First-principles data

[r²SCAN] intermetallic MoPd3Cu2 [P4/mmm]: nearest neighbours (Pd–Cu) = 2.60 Å, nearest neighbours (Mo–Pd) = 2.75 Å